Fm-3m SrO(100)/I4/mmm Sr4As2O(001) junction; r²SCAN+rVV10; interfacial work of separation: 0.547 J/m²; shortest film–substrate distance: 2.52 angstrom; interface dipole (ID): -1.26 eV
Pnma GdScO3(001)/Pnma LaScO3(001) junction, coincidence cell 2; r²SCAN+rVV10; interfacial work of separation: 3.28 J/m²; shortest film–substrate distance: 2.08 angstrom; interface dipole (ID): 0.228 eV
I4/mmm Ca4Bi2O(001)/P6_3mc ZnO(10-10) junction; r²SCAN+rVV10; interfacial work of separation: 1.14 J/m²; shortest film–substrate distance: 2.22 angstrom; interface dipole (ID): -0.443 eV
I-42d CuBSe2(110)/R-3m Cs2O(0001) junction; r²SCAN+rVV10; interfacial work of separation: 0.34 J/m²; shortest film–substrate distance: 3.48 angstrom; interface dipole (ID): 2.22 eV
Cmcm YGe(010)/Pnma BaCu2S2(100) junction; r²SCAN+rVV10 (remark: this method failed a lab check: work of separation); interfacial work of separation: 2.00 J/m²
RuAl(110) on W2C(101) (ζ-Fe2N structure); r²SCAN+rVV10; interfacial work of separation: 4.07 J/m²; min(W_sep, 2γ_metal): 4.07 J/m²; θ_c: 59.6 °; film–substrate separation: 1.94 angstrom
Fd-3m LuIr2(110)/Pnma CaTiO3(100) junction; r²SCAN+rVV10 (remark: this method failed a lab check: work of separation); interfacial work of separation: 2.78 J/m²
Pm-3m LaAlO3(110)/F-43m BP(110) junction; r²SCAN+rVV10; interfacial work of separation: 1.42 J/m²; shortest film–substrate distance: 1.48 angstrom; interface dipole (ID): -1.68 eV
R-3m BaSiF6(11-20)/P-3m1 Mg3Sb2(0001) junction; r²SCAN+rVV10; interfacial work of separation: 0.53 J/m²; shortest film–substrate distance: 2.01 angstrom; interface dipole (ID): -0.29 eV
I4/m Nb5Te4(110)/Pm-3m MgAu(100) junction; r²SCAN+rVV10; interfacial work of separation: 1.11 J/m²; shortest film–substrate distance: 2.72 angstrom; Φ(film) − Φ(substrate): -0.730 eV
Sr(111) on top of TaN-terminated Ta2N(−12−11); r²SCAN+rVV10; interfacial work of separation: 1.72 J/m²; film–substrate separation: 2.78 angstrom
I4/mcm Ba3TiS5(001)/C2/m Ga2O3(100) junction; r²SCAN+rVV10; interfacial work of separation: 0.768 J/m²; shortest film–substrate distance: 2.25 angstrom; interface dipole (ID): -0.934 eV
P-3m1 Er2O2Se(0001)/Fdd2 Ag2O3(010) junction; r²SCAN+rVV10; interfacial work of separation: 1.87 J/m²; shortest film–substrate distance: 2.08 angstrom; interface dipole (ID): -1.63 eV
R-3 Mo3Te4(01-12)/Fm-3m PbS(110) junction; r²SCAN+rVV10 (remark: this method failed a lab check: work of separation); interfacial work of separation: 0.42 J/m²
Na(110) on top of zinc blende-structured BN(110); r²SCAN+rVV10 (remark: this method failed its lab check); interfacial work of separation: 0.58 J/m²; min(W_sep, 2γ_metal): 0.53 J/m²; θ_c: 0 °
F-43m TaRuSb(110)/P4_2/nmc HfO2(100) junction; r²SCAN+rVV10; interfacial work of separation: 2.07 J/m²; shortest film–substrate distance: 1.94 angstrom; interface dipole (ID): 1.43 eV
Fm-3m Ir(111)/P4/mmm MnAl(101) junction; r²SCAN+rVV10; interfacial work of separation: 5.19 J/m²; shortest film–substrate distance: 2.59 angstrom; Φ(film) − Φ(substrate): 0.91 eV
R-3m Bi(01-12)/Fm-3m LaBi(100) junction; r²SCAN+rVV10; interfacial work of separation: 0.81 J/m²; shortest film–substrate distance: 3.61 angstrom; Φ(film) − Φ(substrate): 0.33 eV
R-3m CdCl2(0001)/Fm-3m CaO(100) junction; r²SCAN+rVV10; interfacial work of separation: 0.296 J/m²; shortest film–substrate distance: 3.05 angstrom; interface dipole (ID): 0.00901 eV
Fm-3m Cu(100)/Fm-3m CaTe(100) junction; r²SCAN+rVV10 (remark: this method failed a lab check: work of separation); interfacial work of separation: 1.12 J/m²
Pnma BiF3(101)/P6_3/mmc MnTe(0001) junction; r²SCAN+rVV10; interfacial work of separation: 0.92 J/m²; shortest film–substrate distance: 2.03 angstrom; interface dipole (ID): -0.49 eV
R-3m Bi2Te2S(0001)/Pnma CuSbS2(100) junction; r²SCAN+rVV10; interfacial work of separation: 0.27 J/m²; shortest film–substrate distance: 3.50 angstrom
Fm-3m Ag(111)/Pmn2_1 Ag3PS4(010) junction; r²SCAN+rVV10 (remark: this method failed a lab check: work of separation); interfacial work of separation: 0.926 J/m²
Cmc2_1 BaZnF4(010)/R-3m CuAlO2(01-12) junction; r²SCAN+rVV10; interfacial work of separation: 0.98 J/m²; shortest film–substrate distance: 1.89 angstrom; interface dipole (ID): -1.43 eV